DFT results

According to r²SCAN+rVV10, NbBr5 (P-1) has a mean on site force constant (Nb) of 247 N/m and a mean on site force constant (Br) of 85 N/m.
According to DFT (r2SCAN), Sr2Rh4InGe3 (P-4m2) has an interband ε2 (0.5 eV) of 71, an interband ε2 (0.75 eV) of 51, an interband ε2 (1 eV) of 37, an interband ε2 (1.25 eV) of 27, an interband ε2 (1.5 eV) of 24 and an interband ε2 (2 eV) of 14.
According to r²SCAN + spin-orbit coupling, Hg2Cd3SeS4 (I-4m2) (remark: The undoped crystal's own electrons and holes change the coefficient by 10 μV/K or more up to 10¹⁸ per cm³ at 600 K and up to 10¹⁹ at 900 K, and the second set's often at heavier doping and lower temperature too. Those values, of which some even have their sign reversed, hang on the gap, and on giving electrons and holes the same relaxation time. r2SCAN usually makes a gap too narrow) has a undoped Seebeck coefficient (300 K) of -684 μV/K, a undoped Seebeck coefficient (600 K) of -326 μV/K and a undoped Seebeck coefficient (900 K) of -212 μV/K.
According to DFT-PBEsol, La6RhCo (R-3) has an elastic constant C33 of 63.63 GPa, an elastic constant C44 of 13.22 GPa, a Poisson's ratio (Hill average) of 0.324, a longitudinal speed of sound in a polycrystal of 2.916 km/s, a transverse speed of sound in a polycrystal of 1.487 km/s and an elastic Debye temperature of 156.3 K.
According to r²SCAN with HSE06 band edges, nitrogen on the sulfur site (NS) in chalcopyrite CuBS2 (in the growth that favours it most) (remark: further charges may be stable) has a formation energy with Fermi level at valence band top (charge 0) of 3.02 eV and a formation energy with Fermi level at valence band top (charge -1) of 3.42 eV.
At the DFT (r2SCAN) level, a (120)-oriented surface of Y2Ti2O7 (yttrium dititanate) (P21/c) shows a surface energy of 1.1 J/m².
At the DFT (r2SCAN) level, ZrNb3C4 (Cmmm) shows a states at the Fermi level per eV per atom of its element (Zr 4d) of 0.26, a states at the Fermi level per eV per atom of its element (Nb 4d) of 0.59 and a states at the Fermi level per eV per atom of its element (C 2p) of 0.19.
According to BLYP, Pt2Al3 (P-3m1) (-2% uniaxial strain along [11-20]) has a density of states within about 0.2 eV of the Fermi level of 0.172 states/eV per atom.
According to r²SCAN+rVV10, Pm-3m ScPt(110) on Fm-3m KH(110) (remark: this method failed a lab check: work of separation) has a work of separation of 0.930 J/m².
According to DFT (r2SCAN), Cr2C (Pbcn) has an elastic constant (C11) of 246 GPa, an elastic constant (C12) of 68.6 GPa, an elastic constant (C13) of 72.5 GPa, an elastic constant (C22) of 307 GPa, an elastic constant (C23) of 66.1 GPa and an elastic constant (C33) of 298 GPa.
According to r²SCAN+rVV10 with HSE06 band edges, Ccce AuSn4(110)/Fm-3m MgO(100), coincidence cell 2 (remark: this method failed a lab check: a barrier's change between two metals on one substrate) has an electron barrier of 3.49 eV and a hole barrier of 3.20 eV.
According to DFT (r2SCAN), V3Mn2Rh (P4/mmm) has a permittivity at 633 nm (ε1) of -0.06 and a permittivity at 633 nm (ε2) of 22.
At the r²SCAN+rVV10 level, ZnNb2Se6 (C2/m) shows a density of states within about 0.2 eV of the Fermi level of 0.207 states/eV per atom.
At the DFT (r2SCAN) level, ScVB3 (Cmcm) shows a field gradient Vzz (Sc) of 1.03 ×10²¹ V/m², a field gradient's asymmetry (Sc) of 0.74, a quadrupole coupling size (Sc) of 5.49 MHz, a highest NQR line (Sc) of 1.11 MHz, a field gradient Vzz (V) of -4.73 ×10²¹ V/m² and a field gradient's asymmetry (V) of 0.81.
At the PBEsol+D3 level, CsNa2As (Fm-3m) shows a lowest optical phonon at the zone centre (negative if imaginary) of 60.53 cm⁻¹.
At the r²SCAN+rVV10 with HSE06 band edges level, R-3c TeO3(10-11) covered by I-42d SiO2(101) shows a valence offset (film less substrate) of -0.63 eV and a conduction offset (film less substrate) of 4.05 eV.
At the hybrid DFT (HSE06) level, MgBe2O3 (R3m) shows an energy of formation of -2.6 eV per atom.
At the DFT (r2SCAN) level, Pd3Zn (I4/mmm) shows a bulk modulus of 170 GPa.
According to r²SCAN+rVV10, C4H20MnN4Te2 (C2/c) has an elastic constant (C44) of 10.3 GPa, an elastic constant (C55) of 5.6 GPa, an elastic constant (C66) of 2.8 GPa, an elastic constant (C15) of 5.6 GPa, an elastic constant (C25) of -2.2 GPa and an elastic constant (C35) of -4.8 GPa.
At the DFT (r2SCAN) level, La2AuZn (Fm-3m) shows an energy of formation of -0.6 eV per atom.
According to rSCAN, lead on the scandium site (PbSc) in ScGa2AlN4 (Pm) (1 in 4) has a net spin moment of the cell of 1 μB and a largest spin moment on one atom of 0.209 μB.
According to HLE17, a neutral vacant oxygen site (VO) (site 2 of 5) in Ca2CrPO7 (Cm) (33-atom cell) has a net spin moment of the cell of 2.994 μB and a largest spin moment on one atom of 1.426 μB.
At the r²SCAN with HSE06 band edges level, nitrogen on the oxygen site (NO) in NbSbO4 (Pna21) (site 4a at 0.15 0.83 0.84, in the growth that favours it most) (remark: further charges may be stable) shows a formation energy with Fermi level at valence band top (charge -1) of 4.02 eV.
At the r²SCAN with HSE06 band edges level, zirconium on the lutetium site (ZrLu) in Lu6Ge4O17 (P2/c) (site 4g at 0.33 0.41 0.69) shows a transition level above valence band (+1/-1) of 4.21 eV and a transition level below conduction band (+1/-1) of 1.16 eV.
According to r²SCAN+D3(BJ)-ATM, Sc3Hf2N4 (R-3m) (-1% uniaxial strain along [0001]) has a volume of 13 Å³ per atom.
According to DFT (r2SCAN), V2Mo6Cr (P-3m1) has a volume of 15 Å³ per atom.
At the DFT (r2SCAN) level, Li2CeS3 (C2/c) shows an electron mass (along c) of 42 m_e.
According to DFT (r2SCAN), NaLi3Zr2S6 (C2/m) has a hole mass (at 13° from [10−1]) of 0.93 m_e, a hole mass (along b) of 2.1 m_e and a hole mass (at 27° from [101]) of 5.7 m_e.
At the DFT (r2SCAN) level, CuAu-type In0.5Ga0.5P shows an elastic constant (C11) of 142 GPa, an elastic constant (C12) of 29.1 GPa, an elastic constant (C13) of 57.1 GPa, an elastic constant (C33) of 119 GPa, an elastic constant (C44) of 55.9 GPa and an elastic constant (C66) of 29.2 GPa.
At the hybrid DFT (HSE06) level, BaZnGe (P63/mmc) (remark: doubtful: it includes the strain energy of another functional's geometry) shows an energy of formation of -0.5 eV per atom.
At the r²SCAN+rVV10 level, C16H12N2NiO5 (P-1) shows an elastic constant (C44) of 12.5 GPa, an elastic constant (C55) of 7.8 GPa, an elastic constant (C66) of 7.0 GPa, an elastic constant (C14) of 1.1 GPa, an elastic constant (C15) of -1.3 GPa and an elastic constant (C16) of -3.3 GPa.
According to hybrid DFT (HSE06), InGaB2P4 (Amm2) has a calculated widest gap near the Fermi level of 0.816 eV and a calculated gap between filled and empty levels of 0.816 eV.